First-principles data

## BaNiSn2 (No. 63)
r²SCAN results
N(EF) with SOC: 0.58 per eV per atom

## La2MgPt6B (No. 166)
r²SCAN results
N(EF) with SOC: 0.30 per eV per atom
E_coh with spin-orbit coupling: 5.56 eV/atom